DFT results

tin(II) oxide (SnO) (Pbcm, orthorhombic), holes by r²SCAN with spin–orbit coupling → thermoelectric power at 300 K and a carrier density of 1e+18 cm⁻³ 688 uV/K, thermoelectric power at 300 K and a carrier density of 1e+19 cm⁻³ 490 uV/K, thermoelectric power at 300 K and a carrier density of 1e+20 cm⁻³ 294 uV/K, thermoelectric power at 300 K and a carrier density of 1e+21 cm⁻³ 112 uV/K